First-principles data

GGA-PBEsol predicts that Ti3Si [Pmmn] has a cell volume V (Z = 2) of 120.5 Å³.
GGA-PBEsol gives Mn3AlC [Pm-3m] a cell volume of 53.14 Å³ and a number of formula units Z of 1.
AM05 predicts that ordered In0.5Al0.25Ga0.25P0.5Sb0.5 [Pm] has a unit cell volume (8 atoms) of 216.1 Å³.
r2SCAN meta-GGA predicts that Rb2KCdF5 [P4/mmm] has a conventional cell volume (9 atoms) of 179.9 Å³ and a volume per atom of 19.99 Å³.